compound, space group, functional, result
cubic Ba₄Zr₃TiO₁₂, "Im3̄m, cubic", DFT (PBEsol), unit cell volume 563.0 Å³; number of atoms in the cell 40
HfNiGe, F-43m, MACE-MPA-0 (machine-learned potential), cell volume V 200.9 Å³; number of atoms in the cell 12
monoclinic CdSbO₂Cl, "P2₁/m, monoclinic", r2SCAN meta-GGA, conventional cell volume (10 atoms) 181.5 Å³
BaSnF6, Cmme, r2SCAN meta-GGA, unit cell volume (Z = 4) 470.4 Å³